| Crystal | Space group | System | Method | γ_surf [J/m^2] |
|---|---|---|---|---|
| Ca3PdIn3Sn2(10-10) surface | P-62m | 19.6 Å thick film | r²SCAN+D3(BJ)-ATM | 0.93 |